With r2SCAN, we obtain for Ba₃Al₂P₄ (C2/c, no. 15) a magnetic moment per atom of 0.00 μ_B/atom. Calculations on Fe₂Pd₄CuAg (P4/mmm, no. 123) (1/1 superlattice) with r2SCAN yield a magnetic moment per atom of 0.97 μ_B/atom. With optB86b-vdW, we obtain for KBiS (P-3m1, no. 164) a magnetic moment per atom of 0.00 μ_B/atom. Calculations on TiMo₄N₃ (Cccm, no. 66) with LDA yield a magnetic moment per atom of 0.00 μ_B/atom. With r2SCAN+rVV10, we obtain for MnS₂ (P6₃mc, no. 186) a magnetic moment per atom of 1.00 μ_B/atom. Calculations on a (11-20) slab of Ni₃GeSi (roughly 8 angstroms thick, using the ordered phase's crystallographic axes, outermost germanium atoms replaced by vanadium) with PBEsol yield a magnetic moment per atom of 0.12 μ_B/atom. With r2SCAN, we obtain for Nb₄Si₃ (I4/mcm, no. 140) a magnetic moment per atom of 0.00 μ_B/atom. With r2SCAN, we obtain for lautite (CuAsS) a magnetic moment per atom of 0.00 μ_B/atom.